crystal  symmetry  system  theory  result
Ti3Mo2Pt  P4/mmm  at 6 GPa  PBEsol  volume 14.9 Å³/atom
CuPtRuTa  F-43m, cubic  -  r²SCAN  mean Bader charge (Ta) 1.60 e; mean Bader charge (Ru) -0.54 e; mean Bader charge (Pt) -1.19 e; mean Bader charge (Cu) 0.13 e
Zr₂Sc₃YN₆  C2/m, monoclinic  -  r²SCAN  bulk modulus 218 GPa
Zr₄CN₃  Pm, monoclinic  -  MACE-MPA-0 (machine-learned potential)  shear modulus (Hill average) 63.98 GPa; Young's modulus (Hill average) 173.4 GPa; Poisson's ratio (Hill average) 0.355; longitudinal speed of sound in a polycrystal 6.780 km/s; transverse speed of sound in a polycrystal 3.212 km/s; elastic Debye temperature 446.2 K
CuScS2  R3m  -  r²SCAN  energy above hull 32 meV/atom; cohesive energy 4.92 eV/atom; density 3.87 g/cm³
Sc2HfCo2  C2/c  -  r²SCAN  elastic constant (C44) 25.4 GPa; elastic constant (C55) 27.0 GPa; elastic constant (C66) 45.2 GPa; elastic constant (C15) -11.4 GPa; elastic constant (C25) -12.3 GPa; elastic constant (C35) 4.6 GPa
graftonite Fe₃P₂O₈  P2₁/c, monoclinic  -  r2SCAN+U  electron density of states mass 0.48 m_e; effective density of conduction states at 300 K 8.4e+18 per cm³; distance to the next conduction band of its spin 0.27 eV; distance to the conduction bottom of the other spin 0.04 eV; hole density of states mass 17 m_e; effective density of valence states at 300 K 1.8e+21 per cm³
Zr₂K₅F₁₃  C2/m, monoclinic  -  r²SCAN  electron mass (at 3° from c) 5.3 m_e; electron mass (along b) 19 m_e; electron mass (at 3° from the normal to the bc plane) 22 m_e
ZrOSCl6  P21/c  -  HSE06  electronic permittivity 2.85; refractive index 1.69; birefringence 0.096; reflectance below the gap 0.066; electronic polarisability 22.7 Å³ per formula unit
MoF₅  C2/m, monoclinic  -  HSE06  theoretical least direct gap 2.42 eV
RhIn₃Li₄O₈  R-3m, rhombohedral  -  HSE06  theoretical band gap 3.70 eV
TlSbTe2  R-3m  at 300 K  r2SCAN+rVV10  lattice thermal conductivity within one 100 nm grain (a) 1.1 W/(m K); lattice thermal conductivity within one 100 nm grain (b) 1.1 W/(m K); lattice thermal conductivity within one 100 nm grain (c) 0.76 W/(m K)